Simulation summary

Calculations on Ba3Cu2Si4 (C2/m) with DFT-r2SCAN yield an elastic constant (C11) of 96.3 GPa, an elastic constant (C12) of 35.8 GPa, an elastic constant (C13) of 33.8 GPa, an elastic constant (C22) of 93.8 GPa, an elastic constant (C23) of 39.2 GPa and an elastic constant (C33) of 98.6 GPa.